Simulation summary

Calculations on holmium tritelluride (HoTe3) (space group No. 63) with r2SCAN+D3 yield a unit-cell volume of 472.0 Å³ and a number of formula units Z of 4.
With r2SCAN+D3(BJ), we obtain for PSeCl (space group P21/m) (remark: doubtful: it relaxed to a cell whose proportions differ from the given one's by over 8%) a unit cell volume (Z = 2) of 136.8 Å³.
Calculations on ZnS (space group P3m1) with revPBE yield a cell volume V of 678.7 Å³ and a number of formula units Z of 16.
With r2SCAN+D3(BJ), we obtain for I2Br (space group No. 5) a volume of the conventional unit cell (Z = 4) of 487.1 Å³.